Calculated properties

Calculations on neighborite (sodium magnesium fluoride) (temperature: 300) with Boltzmann equation in r2SCAN yield an avg. lattice thermal conductivity (LTC) at room temperature with the r2SCAN meta-GGA of 3.77 W m-1 K-1, a 300 K lattice thermal conductivity (LTC) in the lowest-κ direction from r2SCAN Boltzmann transport calculations of 3.59 W m-1 K-1, a highest-to-lowest directional ratio of lattice thermal conductivity κl at room temperature obtained by solving the BTE with r2SCAN force constants of 1.08, a mean phonon Γ/ω at room temperature (r2SCAN BTE) of 3.60 % and a wave-like tunneling fraction of the lattice thermal conductivity at room temperature from the Boltzmann transport equation with r2SCAN of 21.00 %.
Calculations on TiSn9O20 (Cmmm) (temperature: 300) with Boltzmann equation in r2SCAN yield an avg. lattice thermal conductivity (LTC) at room temperature with the r2SCAN meta-GGA of 25.2 W m-1 K-1, a 300 K lattice thermal conductivity (LTC) in the lowest-κ direction from r2SCAN Boltzmann transport calculations of 21.62 W m-1 K-1, a highest-to-lowest directional ratio of lattice thermal conductivity κl at room temperature obtained by solving the BTE with r2SCAN force constants of 1.37 and a mean phonon Γ/ω at room temperature (r2SCAN BTE) of 0.97 %.